First-principles data

[r2SCANh] Ca₃CuGa₂P₃S [R3m, no. 160]: conventional cell volume (hexagonal axes, Z = 3) = 619.2 Å³, volume per atom = 20.64 Å³
[PBE+D3(BJ)-ATM] As₂O₃ [P3̄m1, no. 164]: cell volume = 58.38 Å³, number of atoms in the cell = 5
[DFT (r2SCAN)] Sr₂CaSnS₄ [Pmn2₁, no. 31]: cell volume V (Z = 2) = 421.1 Å³, volume per atom = 26.32 Å³
[hybrid DFT (HSE06)] CuMgVO₄ [Cmcm, no. 63]: unit-cell volume (Z = 4) = 310.2 Å³
[DFT (PBE)] AuCuSn₂ [P3̄m1, no. 164]: unit cell volume = 85.82 Å³, number of atoms in the cell = 4, volume per atom = 21.45 Å³
[DFT (r2SCAN)] HfVNb₂N₄ [P2/m, no. 10]: cell volume = 84.87 Å³, number of formula units Z = 1, volume per atom = 10.61 Å³
[PBE+D3(BJ)] Bi₂Te₃ [R3̄m, no. 166]: cell volume V (hexagonal axes, Z = 3) = 501.4 Å³, volume per atom = 33.43 Å³
[DFT (r2SCAN)] Ga2B3 [C2/m]: volume of the unit cell = 2022 Å³, number of atoms in the cell = 160
[r2SCAN+rVV10] LiSrP [P4/nmm, no. 129]: cell volume = 129.1 Å³, number of formula units Z = 2
[PET-OMAD-S (machine-learned potential)] ScPd₂Ga [P4/mmm, no. 123]: unit cell volume (4 atoms) = 63.50 Å³, volume per atom = 15.87 Å³
[DFT (r2SCAN)] Li₃MnPu₂S₆ [C2/m, no. 12]: volume of the conventional unit cell (Z = 2) = 476.2 Å³
[MACE-MPA-0 (machine-learned potential)] LaFe₇O₁₂ [Im3̄, no. 204]: volume of the unit cell = 438.2 Å³, number of atoms in the cell = 40
[hybrid DFT (HSE06)] B₄N₂PAs [P3m1, no. 156]: unit cell volume (8 atoms) = 73.15 Å³
[DFT (PBE)] ordered Cd₀.₂₅Mg₀.₂₅Zn₀.₅Se [P4̄2m, no. 111]: unit cell volume (8 atoms) = 207.1 Å³
[DFT-LDA] NiAs-type TiSb [P63/mmc]: volume of the unit cell = 82.58 Å³, number of formula units Z = 2, volume per atom = 20.65 Å³
[hybrid DFT (HSE06)] KMo₃Se₃ [P6₃/m, no. 176]: cell volume (Z = 2) = 332.1 Å³